Formula  Space group  Functional  Result
Co4Rh3  I4/mmm  DFT (r2SCAN)  energy above hull 66 meV/atom; cohesive energy 4.99 eV/atom; states at Fermi level 0.92 per eV per atom; unenhanced Sommerfeld coefficient 15.19 mJ/(mol K²); density 10.46 g/cm³
AmLiO2  Pnma  DFT (r2SCAN)  energy above hull 43 meV/atom; cohesive energy 5.10 eV/atom; states at Fermi level 0.27 per eV per atom; unenhanced Sommerfeld coefficient 2.52 mJ/(mol K²); density 8.64 g/cm³; formation energy with spin-orbit coupling -2.755 eV/atom